First-principles data

According to DFT-HSE06, Te on Sb's site in Cu3SbSe3 in Pnma has a (+1/-1) CTL above the VBM of 0.40 eV and a (+1/-1) CTL below the CBM of 0.92 eV.
According to DFT-r2SCAN, a pair made of F on the S site and P on the S site (F_S–P_S) in 2H-MoS₂ (remark: F_S–P_S(-2) has its parts in two layers; at or just beyond a band edge in HSE06) has a (-1/-2) CTL above the VBM of 1.17 eV.
According to DFT-HSE06, the Pd interstitial (Pdᵢ) in bixbyite Y₂O₃ (remark: further charges may be stable) has a (+4/+3) CTL above the VBM of 0.72 eV, a (+4/+3) CTL below the CBM of 4.93 eV, a (+3/+2) CTL above the VBM of 1.07 eV, a (+3/+2) CTL below the CBM of 4.58 eV, a (+2/+1) CTL above the VBM of 1.99 eV and a (+2/+1) CTL below the CBM of 3.66 eV.
According to DFT-HSE06, interstitial H in UO2Cl2 in Pnma has a (+1/0) CTL above the VBM of 1.44 eV and a (+1/0) CTL below the CBM of 1.99 eV.
At the DFT-HSE06 level, the H interstitial (Hᵢ) in BaMg₅Bi₄ in P3̄m1, No. 164 shows a (+1/-1) CTL above the VBM of 0.39 eV and a (+1/-1) CTL below the CBM of 0.20 eV.
At the DFT-r2SCAN level, a pair made of a vacancy on the Si sublattice and the O interstitial (V_Si–Oᵢ) in β-Si₃N₄ (remark: the host may rearrange around v_Si–O_i(-5); v_Si–O_i(-5) may not be converged; the host may rearrange around v_Si–O_i(-6); v_Si–O_i(-6) may not be converged; v_Si–O_i can rearrange into a lower defect) shows a (-5/-6) CTL above the VBM of 3.69 eV.
According to DFT-HSE06, Si on the Al site (Si_Al) in Sr₂TbAlSe₅ in Cmc2₁, No. 36 (remark: 4f levels left out) has a (+1/0) CTL above the VBM of 1.85 eV, a (+1/0) CTL below the CBM of 0.61 eV, a (0/-1) CTL above the VBM of 2.11 eV and a (0/-1) CTL below the CBM of 0.35 eV.
According to DD-RSH-CAM, H on the O site (H_O) in ZnInGaO₄ in R3m, No. 160 (site 3a at 0 0 0.36) (remark: further charges may be stable) has a (+1/0) CTL above the VBM of 4.44 eV and a (+1/0) CTL below the CBM of 0.03 eV.